Calculated properties

Crystal  Space group  System  Functional  Remark  Result
RbLaF₄  #62  hole transport  r2SCAN + spin-orbit coupling  The holes are so heavy that they may hop rather than move in bands, which the calculation assumes  Seebeck coefficient (1e+18 cm⁻³ doping, 900 K) 898 uV/K; Seebeck coefficient (1e+19 cm⁻³ doping, 900 K) 700 uV/K; Seebeck coefficient (1e+20 cm⁻³ doping, 900 K) 501 uV/K; Seebeck coefficient (1e+21 cm⁻³ doping, 900 K) 302 uV/K
KHClI  #6  at 2 GPa  r²SCAN  -  lowest ω_opt(Γ) (< 0 if imaginary) 49.89 cm^-1; direction-averaged optical dielectric constant 3.065; direction-averaged n(0) 1.751
PuRh₃C  #221  -  r²SCAN  -  magnetization 0.78 T
TiSnGe2Se6  R3  -  r2SCAN+rVV10  -  net magnetic moment μ 0.00 Bohr magnetons per atom
SrLa2HfO6  R3  at 300 K  r²SCAN  -  a-axis lattice thermal conductivity 5.0 W m⁻¹ K⁻¹; lattice thermal conductivity κ_l in the b direction 5.0 W m⁻¹ K⁻¹; lattice part of the thermal conductivity along c 3.5 W m⁻¹ K⁻¹
Mg₃Se₂S  #9  sulfur on the selenium site (S_Se), site 4a at 0.38 0.25 0.63, in the growth that favours it most  r2SCAN+rVV10 with HSE06 band edges  -  energy of formation for net charge 0 with the electron chemical potential at the VBM 0.10 eV
CaFeRuB2  I-4m2  -  r²SCAN  -  abs. cross section per particle volume (small sphere in water, 400–700 nm) 14 μm²/μm³; abs. cross section per particle volume (small sphere in water, 700–1350 nm) 6.7 μm²/μm³
PdPt₂P₆  #58  -  r2SCAN+rVV10  -  shear modulus 105 GPa; modulus of elasticity 263 GPa